We ran r²SCAN+U on SrCa7Mn7TiO23 (P1) and found that its compression modulus is 169 GPa.

When BaCeO3 (Pnma) is calculated with r2SCAN meta-GGA, the compression modulus is 120 GPa.

We ran r2SCAN meta-GGA on CdNaP (Pnma, No. 62) and found that its compression modulus is 50 GPa.

We ran DFT (PBEsol) on Zn₃Mg₃S₅Se (P3m1, No. 156) and found that its compression modulus is 64 GPa.